With r2SCAN, we obtain for MgZr2Cu6 (space group P6/mmm) a bulk modulus of 111 GPa.